Computed values

crystal  symmetry  case  theory  remark  O adsorption energy (HSE06+D4) [eV]
Y5Ti3N8  R-3m  (01-12) surface  the study of adsorption in HSE06+D4 (starting from r2SCAN's structures)  on one of two sides that nearly tie  -0.78